{"compound": "Ba3Mo2O9", "space_group": "R-3c", "method": "DFT-r2SCAN", "elastic tensor component C11 [GPa]": 157, "elastic tensor component C12 [GPa]": 63.9, "elastic tensor component C13 [GPa]": 33.0, "elastic tensor component C33 [GPa]": 127, "elastic tensor component C44 [GPa]": 10.5, "elastic tensor component C14 [GPa]": -2.0}
{"compound": "TaRu3Si2", "space_group": "P4/mmm", "system": "neutral C interstitial, 24-atom cell, from the pure elements", "method": "DFT-PBEsol", "E_f [eV]": -0.57}
{"compound": "Ba2Pd4PtSn3", "space_group": "P-4m2", "method": "DFT-r2SCAN", "ε′(633 nm)": -4.6, "imaginary relative permittivity (2nk) at 633 nm": 12}
{"compound": "Zr3Rh2Au", "space_group": "P4/mmm", "method": "DFT-r2SCAN", "Drude plasma energy ħΩ_p [eV]": 5.11, "rms Fermi velocity ⟨v_F²⟩^(1/2) [×10⁵ m/s]": 4.50, "ρ_0λ product [×10⁻¹⁶ Ω m²]": 9.01, "lowest free-carrier plasma energy [eV]": 2.80, "maximum plasma frequency [eV]": 5.94, "ρλ along the most favorable axis [×10⁻¹⁶ Ω m²]": 6.80}
{"compound": "amorphous Sb₀.₃₇Te₀.₃₆Ge₀.₂₇", "method": "r2SCAN+rVV10", "remark": "a learned potential made the glass; this method failed its lab check; its conductivities tend to be low", "κ_AF at 300 K [W/(m·K)]": 0.159, "heat diffusivity at 300 K [mm²/s]": 0.125}
{"compound": "CeNb₂N₄", "space_group": "Cmcm, no. 63", "method": "DFT-r2SCAN", "bulk modulus B_0 [GPa]": 230}
{"compound": "film of δ-NbN(100) on BeS(100)", "method": "r2SCAN+rVV10", "minimum distance across the interface d_min [Å]": 1.61, "interface dipole barrier [eV]": -0.94}
{"compound": "InGaBi", "space_group": "P2₁/m, no. 11", "method": "r2SCAN+rVV10", "interband contribution to ε_2 at 3 eV": 8.4, "interband contribution to ε_2 at 5 eV": 3.0}
{"compound": "CoFeAlO₄", "space_group": "P4₁22, no. 91", "method": "r2SCAN+U", "N_V (300 K) [cm⁻³]": 1.3e+20, "VB1–VB2 splitting in the spin channel of the VBM [eV]": 0.00, "energy offset to the valence-band maximum of the other spin channel [eV]": 0.65}
{"compound": "MgSc₃Pt₂", "space_group": "Pmc2₁, no. 26", "system": "Zr substitutional on Sc (site 1 of 3), substituted fraction x = 1/12", "method": "r2SCAN-L", "mean density of states in a window of roughly ±0.4 eV centred on E_F [states/eV per atom]": 0.815}
{"compound": "Zr₃Si", "space_group": "Pnma, no. 62", "method": "DFT-r2SCAN", "average imaginary part of the interband relative permittivity (800–2500 nm)": 38}
{"compound": "BaBiO₂Cl", "space_group": "Cmcm, no. 63", "method": "DFT-r2SCAN", "electric field gradient (EFG) V_zz at barium nuclei [×10²¹ V/m²]": 3.03, "Ba-site field-gradient asymmetry parameter": 0.63, "magnitude of C_Q(Ba) [MHz]": 17.3, "frequency of the uppermost Ba NQR line [MHz]": 9.18, "electric field gradient (EFG) V_zz at bismuth nuclei [×10²¹ V/m²]": -42.1, "Bi-site field-gradient asymmetry parameter": 0.37}
{"compound": "α-quartz GeO₂", "system": "Ni diffusing interstitially, +1 charge state, unpaired electrons: 1", "method": "DFT-HSE06", "remark": "this method missed its lab check", "activation energy for migration along [0 0 1] [eV]": 0.27}
{"compound": "YMn₂SiP", "space_group": "I4mm, no. 107", "method": "DFT-r2SCAN", "total magnetic moment per atom [μ_B/atom]": 0.84}
{"compound": "Ti₂PtNiAl₂", "space_group": "P6̄m2, no. 187", "method": "OFR2", "mean density of states in a window of roughly ±0.2 eV centred on E_F [states/eV per atom]": 0.759}
{"compound": "Al2TeSe4", "space_group": "I4/m", "system": "-3% uniaxial strain along [110]", "method": "PBEsol+D3(BJ)", "elastic strain energy [meV atom⁻¹]": 4.097, "applied uniaxial stress (σ > 0 for tension) [GPa]": -1.889}